Calculated properties

ErCr₄Al₈ (I4/mmm) was studied in r²SCAN, where its magnetic ordering temperature in the mean-field approximation with 4f moments omitted equals 2790 K, its Curie–Weiss temperature excluding 4f moments equals -1560 K and its magnon energy bandwidth equals 602 meV.